Calculated properties

film of monoclinic BiSe2(100) on cubic CsF(100) by r2SCAN+rVV10 → shortest distance across 2.31 Å
film of tetragonal MnGa(001) on mullite-type Bi2Al4O9(100) by r2SCAN+rVV10 → shortest distance across 1.89 Å